Calculated properties

formula; symmetry; functional; Fe–Fe nearest-neighbor distance [Å]; nearest-neighbour Hf–Fe distance [Å]
HfFe5; F-43m, cubic; r2SCAN; 2.41; 2.84